CaSc3S4 (No. 65); DFT (r2SCAN); energy above hull: 52 meV/atom; cohesive energy: 5.40 eV/atom; states at Fermi level: 0.48 per eV per atom; unenhanced Sommerfeld coefficient: 9.04 mJ/(mol K²); density: 3.36 g/cm³
Ba2CaMg (No. 44); DFT (r2SCAN); energy above hull: 50 meV/atom; cohesive energy: 1.97 eV/atom; states at Fermi level: 0.77 per eV per atom; unenhanced Sommerfeld coefficient: 7.24 mJ/(mol K²); density: 2.93 g/cm³
Sc2RhCuAl4 (No. 38); DFT (r2SCAN); energy above hull: 13 meV/atom; cohesive energy: 4.67 eV/atom; states at Fermi level: 0.42 per eV per atom; unenhanced Sommerfeld coefficient: 7.84 mJ/(mol K²); density: 4.55 g/cm³
Ba3PtGe3 (C2/m); DFT (r2SCAN); energy above hull: 113 meV/atom; cohesive energy: 4.08 eV/atom; states at Fermi level: 0.35 per eV per atom; unenhanced Sommerfeld coefficient: 5.81 mJ/(mol K²); density: 6.61 g/cm³; formation energy with spin-orbit coupling: -0.729 eV/atom
Ca5Sn2Bi6 (No. 55); r2SCAN+rVV10; energy above hull: 9 meV/atom; cohesive energy: 3.28 eV/atom; states at Fermi level: 0.02 per eV per atom; unenhanced Sommerfeld coefficient: 0.7 mJ/(mol K²); density: 6.71 g/cm³; formation energy with spin-orbit coupling: -0.707 eV/atom
CaLaYAg (No. 99); DFT (r2SCAN); energy above hull: 42 meV/atom; cohesive energy: 3.38 eV/atom; states at Fermi level: 0.86 per eV per atom; unenhanced Sommerfeld coefficient: 8.12 mJ/(mol K²); density: 4.96 g/cm³
Sc2MnSi2 (P4/mbm); DFT (r2SCAN); energy above hull: 21 meV/atom; cohesive energy: 4.86 eV/atom; states at Fermi level: 0.42 per eV per atom; unenhanced Sommerfeld coefficient: 4.95 mJ/(mol K²); density: 3.89 g/cm³
CoNiSi (Pnma); DFT (r2SCAN); energy above hull: 16 meV/atom; cohesive energy: 5.09 eV/atom; states at Fermi level: 0.43 per eV per atom; unenhanced Sommerfeld coefficient: 3.06 mJ/(mol K²); density: 7.68 g/cm³
Cu2Au3 (No. 71); DFT (r2SCAN); energy above hull: 6 meV/atom; cohesive energy: 3.66 eV/atom; states at Fermi level: 0.27 per eV per atom; unenhanced Sommerfeld coefficient: 3.25 mJ/(mol K²); density: 15.71 g/cm³; formation energy with spin-orbit coupling: -0.052 eV/atom
HfZrNi (No. 70); DFT (r2SCAN); energy above hull: 24 meV/atom; cohesive energy: 5.88 eV/atom; states at Fermi level: 1.00 per eV per atom; unenhanced Sommerfeld coefficient: 7.08 mJ/(mol K²); density: 10.11 g/cm³; formation energy with spin-orbit coupling: -0.315 eV/atom
kappa-Hf9Re4B; DFT (r2SCAN); energy above hull: 0.0 meV/atom; cohesive energy: 7.06 eV/atom; states at Fermi level: 0.55 per eV per atom; unenhanced Sommerfeld coefficient: 18.2 mJ/(mol K²); density: 14.98 g/cm³; formation energy with spin-orbit coupling: -0.382 eV/atom
Ca2Cu5Zn12 (R-3m); DFT (r2SCAN); energy above hull: 3 meV/atom; cohesive energy: 2.38 eV/atom; states at Fermi level: 0.30 per eV per atom; unenhanced Sommerfeld coefficient: 13.3 mJ/(mol K²); density: 6.88 g/cm³
TiCuGaSi (P4/nmm); DFT (r2SCAN); energy above hull: 80 meV/atom; cohesive energy: 4.40 eV/atom; states at Fermi level: 0.53 per eV per atom; unenhanced Sommerfeld coefficient: 5.04 mJ/(mol K²); density: 6.13 g/cm³
Nb6W (No. 148); DFT (r2SCAN); energy above hull: 11 meV/atom; cohesive energy: 6.66 eV/atom; states at Fermi level: 1.19 per eV per atom; unenhanced Sommerfeld coefficient: 19.60 mJ/(mol K²); density: 9.97 g/cm³; formation energy with spin-orbit coupling: -0.002 eV/atom
TaMn2Ni9 (No. 123); DFT (r2SCAN); energy above hull: 11 meV/atom; cohesive energy: 4.93 eV/atom; states at Fermi level: 0.50 per eV per atom; unenhanced Sommerfeld coefficient: 14.2 mJ/(mol K²); density: 9.85 g/cm³; formation energy with spin-orbit coupling: -0.240 eV/atom
EuZn13 (No. 226); DFT (r2SCAN); energy above hull: 1 meV/atom; cohesive energy: 1.74 eV/atom; states at Fermi level: 0.16 per eV per atom; unenhanced Sommerfeld coefficient: 5.3 mJ/(mol K²); density: 7.62 g/cm³
ZrNiP (No. 194); DFT (r2SCAN); energy above hull: 0.0 meV/atom; cohesive energy: 5.83 eV/atom; states at Fermi level: 0.56 per eV per atom; unenhanced Sommerfeld coefficient: 3.96 mJ/(mol K²); density: 6.80 g/cm³
Sn4BiSb3 (No. 221); r2SCAN+rVV10; energy above hull: 28 meV/atom; cohesive energy: 3.08 eV/atom; states at Fermi level: 0.45 per eV per atom; unenhanced Sommerfeld coefficient: 8.48 mJ/(mol K²); density: 7.48 g/cm³; formation energy with spin-orbit coupling: 0.024 eV/atom
Ca2YHfBi4 (No. 10); r2SCAN+rVV10; energy above hull: 26 meV/atom; cohesive energy: 4.02 eV/atom; states at Fermi level: 0.28 per eV per atom; unenhanced Sommerfeld coefficient: 5.20 mJ/(mol K²); density: 7.97 g/cm³; formation energy with spin-orbit coupling: -0.819 eV/atom
Ca2ScZn3 (No. 65); DFT (r2SCAN); energy above hull: 33 meV/atom; cohesive energy: 2.37 eV/atom; states at Fermi level: 0.57 per eV per atom; unenhanced Sommerfeld coefficient: 8.04 mJ/(mol K²); density: 4.02 g/cm³
BaAuSb (No. 194); r2SCAN+rVV10; energy above hull: 0.0 meV/atom; cohesive energy: 4.01 eV/atom; states at Fermi level: 0.03 per eV per atom; unenhanced Sommerfeld coefficient: 0.21 mJ/(mol K²); density: 8.23 g/cm³; formation energy with spin-orbit coupling: -1.062 eV/atom
Ru2ZnGa2 (P4/mbm); DFT (r2SCAN); energy above hull: 46 meV/atom; cohesive energy: 4.21 eV/atom; states at Fermi level: 0.11 per eV per atom; unenhanced Sommerfeld coefficient: 1.35 mJ/(mol K²); density: 9.30 g/cm³
CaRhSn (No. 189); DFT (r2SCAN); energy above hull: 72 meV/atom; cohesive energy: 4.27 eV/atom; states at Fermi level: 0.47 per eV per atom; unenhanced Sommerfeld coefficient: 3.30 mJ/(mol K²); density: 6.76 g/cm³; formation energy with spin-orbit coupling: -0.677 eV/atom
V6Al2Sn (C2/m); DFT (r2SCAN); energy above hull: 116 meV/atom; cohesive energy: 4.41 eV/atom; states at Fermi level: 0.68 per eV per atom; unenhanced Sommerfeld coefficient: 14.31 mJ/(mol K²); density: 5.92 g/cm³; formation energy with spin-orbit coupling: -0.133 eV/atom